{"formula": "Ba4PtAg2", "sg": "P-1", "case": "neutral Ag vacancy, 35-atom cell", "xc": "DFT-r2SCAN", "displacement d_max of the most displaced host atom [Å]": 0.182}
{"formula": "Ac2O3", "sg": "P-3m1", "case": "neutral O interstitial, 30-atom cell", "xc": "DFT-r2SCAN", "displacement d_max of the most displaced host atom [Å]": 0.705}